Task: estimate the DFT-r2SCAN result for NdAg2Si2 (I4/mmm).
Answer: formation energy -0.47 eV per atom